Task: estimate the DFT-LDA result for Hg3CdBeS5 [R3m].
Answer: conventional cell volume (hexagonal axes) 671.6 Å³ and number of atoms in the cell 30

Q: What does r2SCAN meta-GGA give for Zn2Pd2Ba [I4/mmm]?
A: The unit cell volume (10 atoms) is 211.9 Å³.

Task: estimate the r2SCAN meta-GGA result for Gd3Ag7In2 [I4/mmm].
Answer: volume of the unit cell (24 atoms) 508.1 Å³

Q: What does MACE-MPA-0 (machine-learned potential) give for InCuO2 [P3m1]?
A: The volume of the conventional unit cell is 58.01 Å³ and the number of atoms in the cell is 4.

Q: What does r2SCAN meta-GGA give for SiO2 [I213]?
A: The volume of the unit cell is 669.6 Å³, the number of formula units Z is 12 and the volume per atom is 18.60 Å³.

Task: estimate the OFR2 result for CsCl-type TlI [Pm-3m].
Answer: unit cell volume 72.22 Å³ and number of atoms in the cell 2

Q: What does DFT (PBEsol) give for Nb2PbBaO6 [P4mm]?
A: The unit cell volume (10 atoms) is 134.2 Å³ and the volume per atom is 13.42 Å³.

Task: estimate the vdW-DF2 result for Au3Ba4Ge20 [Pm-3n].
Answer: unit cell volume 1488 Å³ and number of formula units Z 2

Q: What does DFT (PBE) give for Li4SrCTe [R3m]?
A: The unit-cell volume (hexagonal axes, Z = 3) is 381.0 Å³.

Task: estimate the r2SCAN+rVV10 result for PtIn2Se4 [I4/m].
Answer: unit-cell volume 364.0 Å³ and number of atoms in the cell 14

Q: What does r2SCAN meta-GGA give for BiBa2Na2Sb [P-4m2]?
A: The unit cell volume is 508.5 Å³ and the number of atoms in the cell is 12.

Q: What does DFT (PBEsol) give for Cu2Ta3 [Fmmm] (remark: doubtful: it relaxed to a cell whose proportions differ from the given one's by over 8%)?
A: The volume of the unit cell (Z = 4) is 305.2 Å³.

Q: What does r2SCAN meta-GGA give for CdNaSb [Pnma]?
A: The unit cell volume is 323.2 Å³, the number of formula units Z is 4 and the volume per atom is 26.93 Å³.

Q: What does r2SCAN meta-GGA give for Be5Pt [F-43m]?
A: The unit-cell volume is 211.7 Å³, the number of formula units Z is 4 and the volume per atom is 8.820 Å³.

Task: estimate the r2SCAN meta-GGA result for ordered Hf0.25Zr0.75O2 [P-42m].
Answer: unit cell volume 135.0 Å³, number of atoms in the cell 12 and volume per atom 11.25 Å³

Q: What does DFT-LDA give for Sc3S2 [R-3m]?
A: The unit cell volume (hexagonal axes) is 274.4 Å³ and the number of formula units Z is 3.